{"compound": "HgHCl", "space_group": "P1", "method": "r2SCAN+D3(BJ)", "lowest optical phonon at the zone centre (negative if imaginary) [cm⁻¹]": 13.72, "mean electronic relative permittivity": 3.651, "long-wavelength refractive index (mean over directions)": 1.911}
{"compound": "Mg3Rh8B6", "space_group": "Fmmm", "method": "r2SCAN", "shear modulus [GPa]": 84.5, "Young's modulus [GPa]": 219, "Poisson ratio": 0.30, "density [g/cm³]": 7.45, "hydrostatic bulk modulus [GPa]": 178, "universal anisotropy index": 0.51}
{"compound": "CoPSiO", "space_group": "Pmc2_1", "method": "HSE06", "theoretical band gap [eV]": 0.00}
{"compound": "SrGd2O4(001) [Pnma] grown on CdS(110) [F-43m]", "method": "r2SCAN+rVV10", "work of separation [J/m²]": 0.764, "shortest distance across [Å]": 2.17, "interface dipole [eV]": -0.965}
{"compound": "InZr2Sb2", "space_group": "P4/mbm", "method": "r2SCAN", "mean interband ε2 from 800 to 2500 nm": 24}
{"compound": "Y4GeCSb", "space_group": "Cmcm", "method": "r2SCAN", "interband ε2 (0.5 eV)": 26, "interband ε2 (0.75 eV)": 20, "interband ε2 (1 eV)": 14, "interband ε2 (1.25 eV)": 10, "interband ε2 (1.5 eV)": 9.3, "interband ε2 (2 eV)": 12}
{"compound": "Nb3FrO8", "space_group": "R-3c", "system": "temperature: 300", "method": "r2SCAN", "lattice thermal conductivity along c at 300 K by the Boltzmann equation in r2SCAN [W/(m K)]": 1.96}
{"compound": "Rh", "space_group": "Fm-3m", "system": "Ga migration by the vacancy mechanism, fcc, on Rh's site, paired with a vacancy of Rh", "method": "r2SCAN", "migration barrier (in all three dimensions) [eV]": 1.63, "top of the highest hop in which the guest moves [eV]": 0.59, "activation energy of diffusion [eV]": 3.36, "vacancy formation energy [eV]": 1.81, "solute-vacancy binding energy (positive if they attract) [eV]": 0.08}
{"compound": "LaAsTe", "space_group": "Pnma", "system": "neutral vacancy on the Te sublattice, Te-rich conditions", "method": "r2SCAN+rVV10", "unrelaxed formation energy [eV]": 3.42, "change of net moment [μB]": 0.0}
{"compound": "Y5La11O24", "space_group": "C2", "method": "r2SCAN", "elastic constant (C11) [GPa]": 189, "elastic constant (C12) [GPa]": 96.3, "elastic constant (C13) [GPa]": 85.8, "elastic constant (C22) [GPa]": 175, "elastic constant (C23) [GPa]": 99.4, "elastic constant (C33) [GPa]": 193}
{"compound": "LiAg2AsSe4", "space_group": "I-4", "method": "HSE06", "theoretical least direct gap [eV]": 1.33, "theoretical band gap with spin-orbit coupling [eV]": 1.29}
{"compound": "Cd3K2Cs2O5", "space_group": "P-1", "method": "r2SCAN", "electrons per atom (filled shells, Cs 5p)": 5.9, "band centre from the valence band top (filled shells, Cs 5p) [eV]": -8.11, "electrons per atom (filled shells, K 3p)": 6.0, "band centre from the valence band top (filled shells, K 3p) [eV]": -12.74, "electrons per atom (filled shells, Cd 4d)": 10, "band centre from the valence band top (filled shells, Cd 4d) [eV]": -6.66}
{"compound": "InMgScCa", "space_group": "F-43m", "method": "r2SCAN", "states at the Fermi level per eV per atom of its element (Ca 3d)": 0.57, "states at the Fermi level per eV per atom of its element (Sc 3d)": 1.03, "states at the Fermi level per eV per atom of its element (In 5s)": 0.004, "states at the Fermi level per eV per atom of its element (In 5p)": 0.073}
{"compound": "InSbS4", "space_group": "P2/m", "method": "r2SCAN+rVV10", "lattice thermal conductivity along a at 300 K by the Boltzmann equation in r2SCAN [W/(m K)]": 10.14, "lattice thermal conductivity along b at 300 K by the Boltzmann equation in r2SCAN [W/(m K)]": 11.54, "lattice thermal conductivity along c at 300 K by the Boltzmann equation in r2SCAN [W/(m K)]": 1.79, "free path beyond which half of the heat is carried at 300 K by the Boltzmann equation in r2SCAN [nm]": 56.5, "mean lattice thermal conductivity with one isotope of each element at 300 K by the Boltzmann equation in r2SCAN [W/(m K)]": 7.85, "share of the heat-carrying phonons' scattering that is by four-phonon collisions at 300 K by the Boltzmann equation in r2SCAN [%]": 5.5}
{"compound": "K2Pb3(CO3)3F2", "space_group": "P63/mmc", "method": "r2SCAN+rVV10", "electron mass (in the ab plane) [m_e]": 0.89, "electron mass (along c) [m_e]": 0.37}
{"compound": "ScCu2YO2Se2", "space_group": "P4mm", "method": "r2SCAN", "static dielectric constant": 28.4}